Simulation summary

r2SCAN+rVV10 gives Au1 Te4 V1 (P2₁/c) a magnetic moment of 0.36 μB/atom.
DFT-r2SCAN predicts that tetragonal Heusler Rh₂MnSb has a magnetic moment of 1.12 μB/atom.
r2SCAN+U+rVV10 predicts that Cl8 Co1 Fe2 Tl1 (P1̄) has a magnetic moment of 0.50 μB/atom.
r2SCAN+rVV10 predicts that selenium dioxide (Pna2₁) has a magnetic moment of 0.00 μB/atom.
DFT-r2SCAN gives Cu1 V1 (P2₁/m) a magnetic moment of 0.00 μB/atom.
DFT-PBEsol predicts that Li1 S2 Sm1 (Fd3̄m) has a magnetic moment of 1.25 μB/atom.
DFT-HSE06 gives VCo (Pm-3m) a magnetic moment of 1.01 μB/atom.
PBE+D3 gives awaruite (FeNi₃) a magnetic moment of 1.20 μB/atom. In experiments on FeNi3 (Pm-3m), the saturation moment per atom is 1.2 μB (Cu3Au type, 0 K, ordered state).
r2SCAN+rVV10 gives Nb1 Ni1 Se5 (Cmcm) a magnetic moment of 0.00 μB/atom.
rev-vdW-DF2 predicts that galena (lead sulfide) has a magnetic moment of 0.00 μB/atom.
r2SCAN+U predicts that orthorhombic ferric molybdate has a magnetic moment of 0.00 μB/atom.
r2SCAN+U gives mcbirneyite (copper(II) orthovanadate) a magnetic moment of 0.00 μB/atom.
r2SCAN+rVV10 gives C9H7BrCuN3O2 (P-1) a magnetic moment of 0.00 μB/atom.
DFT-r2SCAN gives Ag2 F8 Pa1 (Fmm2) a magnetic moment of 0.09 μB/atom.
r2SCAN+rVV10 gives Ag6SnF12 (R-3) (remark: the magnetic order is undecided) a magnetic moment of 0.11 μB/atom.
r2SCAN+D4 predicts that Cl12 Hf1 Mo6 S14 (C2/m) has a magnetic moment of 0.00 μB/atom.
DFT-r2SCAN gives Fe1 Ir2 Y2 (Immm) a magnetic moment of 0.00 μB/atom.
r2SCAN+rVV10 predicts that Cl3 I1 Np1 (P2₁/m) has a magnetic moment of 0.00 μB/atom.
r2SCAN+U predicts that Mn2VO3(PO4) (Cm) has a magnetic moment of 0.91 μB/atom.
SOGGA predicts that Ag1 Au1 Co1 Sn2 (P3m1) (FM state) has a magnetic moment of 0.00 μB/atom.
DFT-r2SCAN gives K3LiCu2F9 (P-3m1) a magnetic moment of 0.00 μB/atom.
r2SCAN+rVV10 gives La6RuBr10 (P-1) a magnetic moment of 0.00 μB/atom.
r2SCAN+U gives Cr1 F4 Sb1 (Pmn2₁) a magnetic moment of 0.00 μB/atom.
DFT-r2SCAN gives Mg1 O1 Sc3 (P6₃/mmc) (remark: the magnetic order is undecided) a magnetic moment of 0.02 μB/atom.